Crystal & Space group & Functional & Result \\
\hline
Ag2CdSnS4 & Pm & OFR2 & volume of the conventional unit cell 193.7 Å³; number of atoms in the cell 8; volume per atom 24.21 Å³ \\
HfTi2VSe8 & P2 & DFT (PBE) & unit cell volume (12 atoms) 295.5 Å³ \\